1. SnCaSb2O8 in C2/m: SevenNet-l3i5+D3(BJ) (machine-learned potential) formation energy per atom -1.8 eV per atom